MgSbAs in I212121 was studied in hybrid DFT (HSE06), where its cell volume (Z = 4) equals 324.7 Å³ and its volume per atom equals 27.06 Å³. Within PET-MAD-S 1.6 (machine-learned potential), Ba-I is found to have a cell volume of 125.9 Å³, a number of atoms in the cell of 2 and a volume per atom of 62.97 Å³. Cu2HgRuSe4 in P2/m was studied in r²SCAN+rVV10, where its cell volume (8 atoms) equals 151.2 Å³. Within hybrid DFT (HSE06), thiogallate-type GeHg₂Se₄ is found to have a cell volume of 383.6 Å³, a number of atoms in the cell of 14 and a volume per atom of 27.40 Å³. Within r²SCAN+rVV10, triclinic Br₂₅NaTc₁₂ in P1̄, #2 is found to have a cell volume of 1078 Å³, a number of formula units Z of 1 and a volume per atom of 28.37 Å³. Within DFT (PBE), monoclinic C₂MoN₂Ti₆W in C2, #5 is found to have a cell volume of 309.2 Å³ and a number of atoms in the cell of 24. Within DFT (r2SCAN), orthorhombic CsHfLiSSe₂ in Cmcm, #63 is found to have a cell volume of 628.3 Å³, a number of atoms in the cell of 24 and a volume per atom of 26.18 Å³. trigonal GeTaW in P3m1, #156 was studied in DFT (PBE), where its cell volume (Z = 1) equals 52.66 Å³ and its volume per atom equals 17.55 Å³. Within r²SCAN+rVV10, monoclinic AgClSb₂Se₃ in P2₁/m, #11 is found to have a cell volume (14 atoms) of 345.0 Å³ and a volume per atom of 24.64 Å³. InSbSe2Te in R3m was studied in DFT-LDA, where its cell volume (hexagonal axes) equals 393.8 Å³ and its number of formula units Z equals 3. Within DFT (PBE), orthorhombic LiNaO₆Ta₂ in Cmmm, #65 is found to have a cell volume of 238.7 Å³ and a number of formula units Z of 2. Pb3GeO5 in I4/mcm was studied in SevenNet-l3i5 (machine-learned potential), where its cell volume equals 573.9 Å³ and its number of formula units Z equals 4. rock salt NTi was studied in DFT (r2SCAN), where its cell volume equals 76.22 Å³ and its number of atoms in the cell equals 8. Within DFT (r2SCAN), trigonal InN₆Sc₂Y₃ in P3m1, #156 is found to have a cell volume of 158.5 Å³ and a number of atoms in the cell of 12. Within PET-OMat-S (machine-learned potential), RuPtNi2Ge4 in Pm is found to have a cell volume of 118.2 Å³, a number of formula units Z of 1 and a volume per atom of 14.77 Å³. monoclinic AlInS₃ in Cm, #8 was studied in PBE+D3(BJ), where its cell volume (10 atoms) equals 207.0 Å³. Within B1WC, trigonal LaMnO₆Sb in P312, #149 is found to have a cell volume of 116.4 Å³ and a number of atoms in the cell of 9. triclinic BrCl₄CoGa in P1̄, #2 was studied in r²SCAN+U+rVV10, where its cell volume equals 369.5 Å³ and its number of formula units Z equals 2. Within r²SCAN+SOC, NbIr3 in P63/mmc is found to have a cell volume (Z = 2) of 118.6 Å³ and a volume per atom of 14.82 Å³. Within HISS, monoclinic Ca₃Sn₁₀Sr₃ in C2, #5 is found to have a cell volume of 968.4 Å³ and a number of formula units Z of 2. CdP2 in Pna21 was studied in DFT (r2SCAN), where its cell volume equals 280.7 Å³, its number of atoms in the cell equals 12 and its volume per atom equals 23.39 Å³. Within DFT (r2SCAN), hexagonal LiSbZn in P6₃mc, #186 is found to have a cell volume (Z = 2) of 121.6 Å³. Within EAM (force field), Ti2Ni5Pd in I4/mmm is found to have a cell volume of 209.2 Å³ and a number of formula units Z of 2. tetragonal CuIn₅Ni₄ in P4/m, #83 was studied in vdW-DF, where its cell volume equals 166.9 Å³ and its number of formula units Z equals 1.